| Compound | Space group | Case | Theory | Lattice thermal conductivity κ_L of an individual 100 nm crystallite along the a axis [W/m·K] | Lattice thermal conductivity along the b axis within a single 100 nm grain [W/m·K] | Lattice thermal conductivity κ_L of an individual 100 nm crystallite along the c axis [W/m·K] |
|---|---|---|---|---|---|---|
| LaPO4 | Cmcm | T = 600 K | r2SCAN meta-GGA | 2.9 | 3.3 | 3.0 |
| calcium rhodium titanium oxide (Ca2RhTiO6) | P21/c | T = 300 K | r2SCAN meta-GGA | 4.2 | 4.3 | 4.7 |
| AgIrTeO6 | P-31c | T = 600 K | r2SCAN meta-GGA | 3.1 | 3.1 | 0.76 |
| AgZn3(CO3)4 | C2 | T = 300 K | r2SCAN meta-GGA | 1.9 | 1.7 | 2.1 |